First-principles data

Q: What does r2SCAN meta-GGA give for PuFePb2O8 (No. 65)?
A: The nearest neighbours (Fe–O) is 2.03 Å, the nearest neighbours (Pu–O) is 2.12 Å and the nearest neighbours (Pb–O) is 2.16 Å.

Q: What does AFQMC on cohesion (against r²SCAN+rVV10) give for alpha-TeO2 (P41212)?
A: The correction by AFQMC to the cohesive energy is -0.19 eV per atom.

Task: estimate the r²SCAN+U result for FePrGe2O7 (No. 14).
Answer: nearest neighbours (Ge–O) 1.71 Å, nearest neighbours (Fe–O) 1.90 Å and nearest neighbours (Pr–O) 2.39 Å

Task: estimate the r2SCAN meta-GGA result for Be5Au on Ge(001).
Answer: interface energy 1.07 J/m²

Q: What does r2SCAN meta-GGA give for Rh3RuLa2As4 (No. 115)?
A: The plasma frequency is 3.14 eV, the rms Fermi velocity is 4.11 ×10⁵ m/s, the resistivity times mean free path is 21.8 ×10⁻¹⁶ Ω m², the lowest plasma frequency is 1.72 eV, the highest plasma frequency is 3.65 eV and the resistivity times mean free path along best axis is 16.3 ×10⁻¹⁶ Ω m².

Task: estimate the PBEsol+DMFT at 600 K with a fixed double counting result for Al6Ga2Fe (No. 189).
Answer: magnetic ions' share of the states at the poorer edge of the gap by DMFT, taken as 0 if there is no gap or a wide band sets it 0.00 % and mean lasting moment of the Fe atoms by DMFT 0.37 μB

Q: What does r²SCAN+rVV10 give for C10H14ClMnN5O5 (No. 2)?
A: The nearest neighbours (Mn–O) is 2.13 Å.

Q: What does r2SCAN meta-GGA give for Ni6SiB2 (No. 71)?
A: The unscreened plasma energy of free electrons is 3.02 eV, the least unscreened plasma energy over polarisations is 2.82 eV, the lowest plasmon is 21.75 eV, the plasmonic quality −ε1/ε2 at 633 nm is 0.27, the sunlight absorbed by an opaque piece is 37 % and the daylight through a 10 nm film is 26 %.

Q: What does r2SCAN meta-GGA give for ZnBiF5 (No. 14)?
A: The electron effective mass is 0.77 electron masses.

Q: What does HSE06 hybrid DFT give for Np3LiCs3S8 (No. 166)?
A: The calculated least direct gap is 2.35 eV.

Task: estimate the r²SCAN+rVV10 result for NbFrS3 (No. 62).
Answer: field gradient Vzz (Fr) -5.02 ×10²¹ V/m², field gradient's asymmetry (Fr) 0.54, field gradient Vzz (Nb) 7.18 ×10²¹ V/m², field gradient's asymmetry (Nb) 0.19, quadrupole coupling size (Nb) 55.6 MHz and highest NQR line (Nb) 9.24 MHz

Q: What does r2SCAN meta-GGA give for SnBe2P2Se (No. 119)?
A: The formation energy is -0.49 eV per atom.

Task: estimate the r²SCAN and r²SCAN+rVV10 result for thorium nitride bromide (No. 129).
Answer: highest polar longitudinal frequency 630 cm-1

Q: What does DFT-LDA give for Zn2PdMg3 (No. 123)?
A: The density of states within about 0.2 eV of the Fermi level is 0.284 states/eV per atom.

Task: estimate the r2SCAN meta-GGA result for UPaMgO6 (No. 163).
Answer: site moments (U) 0.90 μB

Q: What does r2SCAN meta-GGA give for PdSi9 (No. 166)?
A: The density is 3.04 g/cm³, the energy above competing phases is 42 meV/atom, the cohesive energy is 4.67 eV/atom and the states at Fermi level is 0.14 per eV per atom.

Task: estimate the r²SCAN+rVV10 result for amorphous Si65H22N7C6 at 2.010 g/cm³ (remark: a learned potential made the glass; the alloy has partly unmixed).
Answer: Cahill-Pohl minimum thermal conductivity at 300 K 1.1 W/(m K), Cahill-Pohl minimum thermal conductivity at high temperature 1.3 W/(m K), longitudinal speed of sound 6.83 km/s and transverse speed of sound 4.07 km/s

Task: estimate the r²SCAN+rVV10 result for the (100) surface plane of Zn2SrSb2 (No. 129).
Answer: surface energy 0.52 J/m²

Task: estimate the HSE06 hybrid DFT result for Cu3SeCl2 (No. 9).
Answer: calculated band gap 0.00 eV

Task: estimate the r2SCAN meta-GGA result for NpCuLiO4 (No. 74).
Answer: magnetic moment 0.14 μB per atom

Q: What does r²SCAN+rVV10 give for UBiSe4 (No. 12)?
A: The exfoliation energy is 15.9 meV/Å², the exfoliation energy is 79 meV/atom and the exfoliation energy from a better stacking is 16.1 meV/Å².

Q: What does DFT (PBEsol) give for the (001) surface plane of tin monosulfide (No. 19) (t_film = 13.9 Å)?
A: The surface energy is 0.24 J/m².

Q: What does r2SCAN meta-GGA give for amorphous Fe78B13Cr9 (remark: a learned potential made the glass)?
A: The density is 7.34 g/cm³.

Task: estimate the r²SCAN+SOC result for Al2Cr3VC2 (No. 156).
Answer: orbital moments (spins along [0.50 1 0.05], V) -0.005 μB